According to DFT (r2SCAN), YNiAuSi2 (space group I-4m2) has a λ<sub>dip</sub> (reflectance) of 510 nm and a reflectance R(λ<sub>dip</sub>) of 40 %.
At the r2SCAN with HSE06 band edges level, a substitutional terbium impurity at the hafnium site (Tb<sub>Hf</sub>) in Hf<sub>3</sub>GeO<sub>8</sub> (space group I-42m, No. 121) (Wyckoff position 2a (0, 0, 0)) shows an E<sub>ZPL</sub> (electron capture, initial charge 0) of 5.63 eV, a Franck–Condon shift for electron capture at charge 0 of 1.15 eV, an average phonon energy for electron capture in charge state 0 of 48 meV, a lower-bound Huang-Rhys factor for capture of an electron by the defect with charge 0 of 23.8, a classical electron capture barrier ΔE<sub>b</sub> (initial charge 0) of 4.35 eV and a free-to-bound emission peak (radiative electron capture, initial q = 0) of 4.48 eV.
At the r2SCAN + SOC level, YFeRuB<sub>2</sub> (space group I-4m2, No. 119) shows a magnetocrystalline anisotropy constant of 1.63 MJ/m³, a magneto-crystalline anisotropy energy E<sub>MCA</sub> of 0.66 meV per magnetic atom, an anisotropy field B<sub>a</sub> of 11 T, a magnetic hardness parameter κ of 3.76, a theoretical maximum energy product of 29 kJ/m³ and a spin magnetisation of 0.38 T.
At the r2SCAN+rVV10 level, C<sub>10</sub>H<sub>12</sub>F<sub>6</sub>O<sub>6</sub> (space group P2<sub>1</sub>/c, No. 14) shows a hull distance of 234 meV/atom, an energy of cohesion of 4.60 eV/atom and a ρ<sub>calc</sub> of 1.86 g/cm^3.
According to hybrid DFT (HSE06), NH<sub>4</sub>MnF<sub>3</sub> (space group Pnma, No. 62) has a max abs(m) in Mn atomic spheres of 4.27 μB.
According to r2SCAN + SOC, ZnInON (space group Pmc21) (remark: The undoped crystal's own electrons and holes change the coefficient by 10 μV/K or more up to 10¹⁸ per cm³ at 300 K, up to 10¹⁹ at 600 K and up to 10²⁰ at 900 K, and the second set's often at heavier doping and lower temperature too. Those values, of which some even have their sign reversed, hang on the gap, and on giving electrons and holes the same relaxation time. r2SCAN usually makes a gap too narrow. HSE06 gives these bands a gap of 1.10 eV) has a ratio of electrical conductivity to relaxation time at 300 K without doping of 0.060 ×10¹⁸ per Ω m s, a ratio of electrical conductivity to relaxation time at 600 K without doping of 0.78 ×10¹⁸ per Ω m s and a ratio of electrical conductivity to relaxation time at 900 K without doping of 2.2 ×10¹⁸ per Ω m s.
According to r2SCAN+U, LiNiCr(PO<sub>4</sub>)<sub>2</sub> (space group Pc, No. 7) (remark: without scattering by spins) has a BTE-calculated LTC along the a axis at 300 K using r2SCAN+U of 8.46 W m-1 K-1, a r2SCAN+U phonon thermal conductivity in the b direction at 300 K from the Boltzmann transport equation of 7.59 W m-1 K-1, a κ<sub>L</sub> along c at 300 K (r2SCAN+U, phonon BTE) of 7.18 W m-1 K-1, a maximum directional κ<sub>L</sub> at 300 K from the r2SCAN+U phonon Boltzmann transport equation of 8.72 W m-1 K-1 and an average κ<sub>L</sub> at 300 K without isotope scattering (r2SCAN+U, phonon BTE) of 7.78 W m-1 K-1.
According to DFT (r2SCAN), Eu<sub>3</sub>TiO<sub>6</sub> (space group Cmc2<sub>1</sub>, No. 36) has a plasma energy of 0.32 eV, a root-mean-square Fermi velocity of 0.22 ×10⁵ m/s, a ρ<sub>0</sub> × λ of 119 ×10⁻¹⁶ Ω m², a smallest principal plasma frequency of 0.16 eV, a maximum plasma frequency of 0.41 eV and a ρλ product along the best axis of 69.2 ×10⁻¹⁶ Ω m².
According to r2SCAN+rVV10, Ti2SnS6 (space group P-3m1) has an atomic volume of 20.6 A^3/atom.
At the DFT (r2SCAN) level, Sc3RhPt3 (space group R-3) shows a calculated E<sub>gap</sub> of 0.00 eV.
At the r2SCAN+rVV10 with HSE06 band edges level, K<sub>2</sub>PdCl<sub>4</sub>(001) [P4/mmm] on BAs(110) [F-43m] shows a valence band lineup (K<sub>2</sub>PdCl<sub>4</sub> measured from BAs) of -0.40 eV and a conduction band lineup (K<sub>2</sub>PdCl<sub>4</sub> measured from BAs) of 0.89 eV.
According to DFT (r2SCAN), WMnRh<sub>6</sub> (space group P4/mmm, No. 123) has an imaginary part of the dielectric constant due to interband transitions at 0.5 eV of 83, an imaginary part of the dielectric constant due to interband transitions at 0.75 eV of 60, an imaginary part of the dielectric constant due to interband transitions at 1 eV of 56, an imaginary part of the dielectric constant due to interband transitions at 1.25 eV of 55, an imaginary part of the dielectric constant due to interband transitions at 1.5 eV of 46 and an imaginary part of the dielectric constant due to interband transitions at 2 eV of 50.
At the HSE06+D3 level, PbThO<sub>4</sub> (space group P2<sub>1</sub>/c, No. 14) shows a heat of formation of -2.41 eV/atom.
According to DFT (r2SCAN), Gd<sub>3</sub>ONS<sub>2</sub> (space group C2/m, No. 12) has a 5d orbital population per Gd atom (occupied states) of 1.6, a normalized first moment of the occupied Gd 5d projected density of states about the VBM of -2.83 eV, a 4f orbital population per Gd atom (occupied states) of 7.1, a normalized first moment of the occupied Gd 4f projected density of states about the VBM of -3.31 eV, a 2p orbital population per O atom (occupied states) of 4.8 and a normalized first moment of the occupied O 2p projected density of states about the VBM of -2.79 eV.
According to r2SCAN+rVV10, Mg<sub>4</sub>Te<sub>3</sub>Se(001) surface (space group P-4m2, No. 115) (outermost layer a half layer of Mg, subsurface Se, from the bulk band edges) has a conduction band minimum below the vacuum level of 4.60 eV.
At the DFT-PBEsol level, LiY<sub>4</sub>Zn<sub>2</sub>Al (space group R-3m, No. 166) shows a heat of formation of -0.27 eV/atom.
According to DFT (r2SCAN), Sr3PtIn3Ge2 (space group P-62m) has a L* of 81, a CIE a* of -1, a CIE 1976 b* coordinate of 11 and a C*<sub>ab</sub> of 11.
At the DFT (r2SCAN) level, Sr<sub>2</sub>Pt<sub>3</sub>Si<sub>5</sub> (space group Ibam, No. 72) shows a reflectivity at 450 nm of 42 %, a reflectivity at 550 nm of 46 %, a reflectivity at 633 nm of 50 % and a reflectivity at 650 nm of 51 %.
According to DFT (r2SCAN), La<sub>2</sub>ScZnO (space group P4/mmm, No. 123) has an imaginary part of the dielectric constant due to interband transitions at 0.5 eV of 43, an imaginary part of the dielectric constant due to interband transitions at 0.75 eV of 33, an imaginary part of the dielectric constant due to interband transitions at 1 eV of 33, an imaginary part of the dielectric constant due to interband transitions at 1.25 eV of 25, an imaginary part of the dielectric constant due to interband transitions at 1.5 eV of 20 and an imaginary part of the dielectric constant due to interband transitions at 2 eV of 24.
According to r2SCAN+rVV10 shifted to the HSE06 gap, TlAlOS (space group Pca2<sub>1</sub>, No. 29) has a RI at 589 nm (along a) of 2.68, an index of refraction along b at a wavelength of 589 nm of 2.64 and a refractive index along the c axis at 589 nm of 2.78.
According to r2SCAN with HSE06 band edges, an interstitial hydrogen atom (H<sub>i</sub>) in Mg<sub>2</sub>GaPN<sub>4</sub> (space group Pmn2<sub>1</sub>, No. 31) (growth conditions giving the lowest defect formation energy) has a defect formation energy at the valence band maximum (q = +1) of -0.52 eV and a defect formation energy at the valence band maximum (q = -1) of 4.97 eV.
According to r2SCAN+rVV10, Cs<sub>2</sub>PuCl<sub>4</sub> (space group I4/mmm, No. 139) has an abs(m<sub>spin</sub>) on Pu (SOC) of 5.13 μB and a net μ<sub>spin</sub> (SOC) of 5.87 μB per formula unit.
According to r2SCAN+U, In<sub>2</sub>AlMoO<sub>6</sub> (space group R3, No. 146) (temperature: 600 K) has a κ<sub>ph</sub> of 5.2 W m-1 K-1, an isotopically pure lattice thermal conductivity of 5.3 W m-1 K-1, a lattice thermal conductivity at a grain size of 100 nm of 3.6 W m-1 K-1, a lattice contribution to the thermal diffusivity of 1.6 mm²/s, an isochoric heat capacity per unit volume of 3.38 MJ/(m³ K) and an anharmonic phonon linewidth as a percentage of phonon frequency (weighted by heat capacity) of 3.5.
At the r2SCAN shifted to the HSE06 gap level, CuCdF<sub>4</sub> (space group I4/mcm, No. 140) shows a photon energy hν at the 1 per micron onset of direct absorption of 5.79 eV, a calculated onset–gap separation (E<sub>onset</sub> − E<sub>gap</sub>) of 0.33 eV, a photon energy hν at the 10 per micron onset of direct absorption of 5.82 eV, a direct optical absorption coefficient α at λ = 589 nm of 0.00 per μm and a theoretical maximum power conversion efficiency of a 0.5 μm thick solar cell from direct absorption of 0.0 %.